DFT results

Zr3GeO8 (P-43m) was studied in DD-r2SCANH, where its calculated smallest direct gap equals 6.457 eV.